Simulation summary

C₃₀H₃₀N₈O₆ in P1̄
functional: r2SCAN+rVV10
E_above_hull: 223 meV per atom
crystal binding energy relative to isolated atoms: 4.99 eV per atom
mass per unit volume: 1.47 g/cc

YScS in Pmmn
functional: r²SCAN
EFG Vzz (S): -0.78 ×10²¹ V/m²
EFG asymmetry parameter η at the S site: 0.31
magnitude of the S quadrupole coupling constant: 1.31 MHz
highest S NQR frequency: 0.664 MHz

MnFeAl₂ in I4̄m2
functional: GGA-PBEsol
theoretical energy gap: 0.00 eV

Bi3AsTe2 in C2/c
functional: r2SCAN+rVV10
plasma frequency ωp: 6.07 eV
vF,rms: 9.77 ×10⁵ m/s
figure of merit ρ0λ: 14.2 ×10⁻¹⁶ Ω m²
minimum plasma energy ħω_p: 4.28 eV
maximum plasma frequency: 7.87 eV
best-axis ρλ: 9.21 ×10⁻¹⁶ Ω m²